Computed values

juangodoyite Na2Cu(CO3)2 (P21/c) by r²SCAN+U (remark: the magnetic order is undecided) -> total spin moment 1.00 μB per formula unit
orthorhombic TiCaO₃ (Pnma) by HSE -> total spin moment 0.00 μB per formula unit
Ga₂Mn (P4/mmm) by r²SCAN+rVV10 -> total spin moment 0.00 μB per formula unit
BaHfN2 (P4/nmm) by r²SCAN -> total spin moment 0.00 μB per formula unit
RuMo (Pm3̄m) by RPBE (remark: another spin order may be lower) -> total spin moment 0.73 μB per formula unit
S₂O₃F₄ (P1) by r²SCAN+D3 -> total spin moment 0.00 μB per formula unit
Pb₂CaI₆ (R3̄) by vdW-DF-cx -> total spin moment 0.00 μB per formula unit
Ti2ZrMoSe6S2 (C2) by r²SCAN (remark: another spin order may be lower) -> total spin moment 2.09 μB per formula unit
TaSbO₄F₂ (C2/m) by r²SCAN -> total spin moment 0.00 μB per formula unit
SrCs₂Br₄ (I4̄2d) by r²SCAN+rVV10 -> total spin moment 0.00 μB per formula unit
SnO (Pmn2₁) by r²SCAN+rVV10 -> total spin moment 0.00 μB per formula unit
NiBiAg₂LiO₅ (C2/m) by r²SCAN+U -> total spin moment 0.00 μB per formula unit
FeAlF5 (Immm) by r²SCAN+U -> total spin moment 0.00 μB per formula unit
SnAg₄Se₅ (I4/m) by r²SCAN -> total spin moment 0.00 μB per formula unit
FeRuSc₂O₆ (P4/mmm) by r²SCAN (remark: another spin order may be lower) -> total spin moment 5.79 μB per formula unit
MoNiSrBaO₆ (F4̄3m) by r²SCAN -> total spin moment 0.00 μB per formula unit